DFT results

Within r²SCAN, rhombohedral Mg2MnMoO6 in R3 is found to have a maximum atomic magnetic moment μ_max of 3.95 μ_B, a magnetisation μ_0M of 0.00 T and an energy change from FM to the most stable non-FM ordering of -4.3 meV per magnetic atom.
When PbSe (Fm-3m) is measured, the zone-centre TO phonon is 44 cm⁻¹ (NaCl type, 77 K). rock-salt PbSe in Fm-3m was studied in GGA-PBEsol (remark: without LO-TO splitting), where its highest-frequency Γ mode without LO–TO splitting equals 51 cm^-1.